With r2SCAN meta-GGA, we obtain for tetragonal Be2GeP4Si (space group I-4, tetragonal) a B0 of 95 GPa.
Calculations on tetragonal Mo4NbV (space group P4/mmm, tetragonal) with r2SCAN meta-GGA yield a B0 of 243 GPa.
With r2SCAN meta-GGA, we obtain for orthorhombic Mo3TaW4 (space group Pmmm, orthorhombic) a B0 of 288 GPa.
Calculations on orthorhombic IrMg6 (space group Cmcm, orthorhombic) with r2SCAN meta-GGA yield a B0 of 57 GPa.
Calculations on tetragonal Mg4MnSTe4 (space group I-4, tetragonal) with PET-OMat-S (machine-learned potential) yield a B0 of 38 GPa.
With r2SCAN meta-GGA, we obtain for orthorhombic Cu5Pt3 (space group Cmmm, orthorhombic) a B0 of 202 GPa.
With PET-OMat-S (machine-learned potential), we obtain for Co3Ni2Cu2 (space group R3m) a B0 of 177 GPa.
With PET-OMat-S (machine-learned potential), we obtain for Fe2Rh4SnPb (space group Cmmm) a B0 of 152 GPa.
Calculations on tetragonal AlV8 (space group I4/mmm, tetragonal) with r2SCAN meta-GGA yield a B0 of 140 GPa.
Calculations on La4Ge5Si2 (space group P2/m) with r2SCAN meta-GGA yield a B0 of 73 GPa.
With DFT (PBEsol), we obtain for orthorhombic GaNbO4 (space group Cmmm, orthorhombic) a B0 of 201 GPa.
Calculations on AlIn4P4Sb (space group P1) with DFT (PBEsol) yield a B0 of 64 GPa.
With r2SCAN meta-GGA, we obtain for tetragonal AuFe4Pd5 (space group P4/mmm, tetragonal) a B0 of 174 GPa.
With r2SCAN meta-GGA, we obtain for rhombohedral Ir3O14Tl5 (space group R-3m, rhombohedral) a B0 of 170 GPa.
With r²SCAN+rVV10, we obtain for C4H14N2O7S2Zn (space group P-1) a B0 of 24 GPa.
With r2SCAN meta-GGA, we obtain for trigonal F9MnTi2 (space group P-3m1, trigonal) a B0 of 91 GPa.